Simulation summary

Crystal, Symmetry, Case, Method, Remark, Result
Ba2Si5N8, Pmn21, "Al on Si's site, site 4b at 0.25 0.66 0.19", r²SCAN with HSE06 band edges, -, emission width at 300 K (electron capture at charge 0) 0.58 eV
CsKZrS3, C2/c, K vacancy, r²SCAN+rVV10 with HSE06 band edges, further charges may be stable, emission width at 300 K (electron capture at charge 0) 0.53 eV
Ca2ClO4V, Pbcm, Mo-for-vanadium substitution (Mo(V)), r²SCAN with HSE06 band edges, -, emission width at 300 K (hole capture at charge 0) 0.73 eV
1T-platinum disulfide, -, Cl-for-S substitution (Cl(S)), r²SCAN+rVV10 with HSE06 band edges, -, emission width at 300 K (hole capture at charge 0) 0.28 eV
alpha-silicon nitride, P31c, "Nb-for-Si substitution (Nb(Si)), 6c position, (x, y, z) = (0.08, 0.51, 0)", DD-RSH-CAM, -, emission width at 300 K (electron capture at charge +1) 0.69 eV
Mg2SnSiP4, I-4, O on P's site, r²SCAN with HSE06 band edges, -, emission width at 300 K (hole capture at charge -1) 0.36 eV
ordered AlSb0.5As0.5, I-42d, Ni-for-Al substitution (Ni(Al)), r²SCAN+rVV10 with HSE06 band edges, -, emission width at 300 K (electron capture at charge 0) 0.21 eV
B-tantala, C2/c, "N-for-O substitution (N(O)), Wyckoff site 8f, x = 0.11, y = 0.45, z = 0.97", r²SCAN with HSE06 band edges, -, emission width at 300 K (electron capture at charge 0) 0.65 eV
α-platinum dioxide, P63mc, vanadium-for-Pt substitution, r²SCAN+rVV10 with HSE06 band edges, -, emission width at 300 K (hole capture at charge -1) 0.30 eV
Li2ZnSnSe4, Pc, "Li vacancy, site 2a at 0.25 0.34 0.76", r²SCAN with HSE06 band edges, further charges may be stable, emission width at 300 K (electron capture at charge 0) 0.33 eV
Ba3SrZn2W2O12, R3m, "N on O's site, site 9b at 0.17 0.83 0.08", r²SCAN with HSE06 band edges, -, emission width at 300 K (electron capture at charge 0) 0.75 eV
Bi7Nb3O18, P1, "Cr on Nb's site, site 1a at 0.83 0.64 0.79", r²SCAN with HSE06 band edges, -, emission width at 300 K (hole capture at charge -2) 0.55 eV
ordered Mg0.75Zn0.25Se, P-43m, Li-for-Mg substitution (Li(Mg)), r²SCAN+rVV10 with HSE06 band edges, further charges may be stable, emission width at 300 K (electron capture at charge 0) 0.45 eV
vanadium(V) oxide, C2/m, Mo-for-vanadium substitution (Mo(V)), r²SCAN+rVV10 with HSE06 band edges, further charges may be stable, emission width at 300 K (hole capture at charge 0) 0.48 eV
calcite-type zinc carbonate, -, S-for-O substitution (S(O)), r²SCAN with HSE06 band edges, further charges may be stable, emission width at 300 K (electron capture at charge +1) 0.65 eV
calcium aluminum phosphide (Ca3AlP3), Pnma, "Al on the P site (Al(P)), 4c position, (x, y, z) = (0.04, 0.25, 0.35)", r²SCAN with HSE06 band edges, -, emission width at 300 K (hole capture at charge -1) 0.31 eV